Calculated properties

We ran r2SCAN on Ca2YMgS4 (space group P2/m) and found that its interband ε2 at 3 eV is 0.31 and its interband ε2 at 5 eV is 5.1.

We ran r2SCAN on Na4MgGe2S6 (space group C2) and found that its n-type DOS effective mass is 1.9 m_0, its effective density of states in the conduction band at 300 K is 6.4e+19 cm⁻³, its CB1–CB2 separation is 0.97 eV, its hole effective mass mp* is 1.8 m_0, its valence band DOS mass is 4.0 m_0 and its Nv at 300 K is 2e+20 cm⁻³.

When Cs2InGaF6 (space group P1) is calculated with r2SCAN, the ρ is 4.52 g/cm^3, the formation energy ΔEcp relative to the most competing phases is 57 meV per atom and the cohesive energy per atom is 3.96 eV per atom.

We ran r2SCAN on BeO (space group F-43m) and found that its ∂Eg/∂p is 9.7 meV/GPa, its calculated band-gap deformation potential dE_g/d ln V is -2.20 eV, its calculated dE_g^dir/d ln V is -11.1 eV and its modulus of hydrostatic compression is 226 GPa. In the lab, BeO (wurtzite, P63mc) shows a bulk modulus of 224.4 GPa (298 K, adiabatic, Hill average from single-crystal constants, ultrasonic pulse).

When complex perovskite Ca3MgNb2O9 is calculated with r2SCAN, the energy offset between the first and second valence bands is 0.00 eV.

When S substituting for Cl (site 1 of 2) in Li6NCl3 (space group P-3m1) (1 in 12) is calculated with LDA (remark: doubtful: the moment doesn't fit the electron count, so bands are partly filled on this k-mesh), the net spin magnetization integrated over the cell is 0.557 μ_B and the largest on-site spin moment is 0.048 μ_B.

We ran PBEsol on RbUF6 (space group R-3) and found that its V/N is 17.5 Å³/atom.

We ran r2SCAN on Hf2Ni4GaAl (space group P-3m1) and found that its real part of the dielectric function at 633 nm is 3.8 and its imaginary part of the dielectric function at 633 nm is 11.

We ran r2SCAN with HSE06's shift on amorphous Ti-doped Nb2O5 (20 cation % Ti) (remark: a learned potential made the glass) and found that its calculated Tauc optical gap is 4.109 eV.

We ran HSE06 on CaP3 (space group C2/m) and found that its calculated smallest direct gap is 1.27 eV and its calculated SOC-corrected band gap is 0.95 eV.

When Mg6SiO8 (space group Fm-3m) (at 300 K) is calculated with r2SCAN, the frequency at which the normalised accumulated lattice thermal conductivity reaches 50% is 132 cm-1 and the frequency at which the normalised accumulated lattice thermal conductivity reaches 90% is 332 cm-1.

When Mg4In2N (space group I4_1/amd) is calculated with r2SCAN, the K0 is 66 GPa.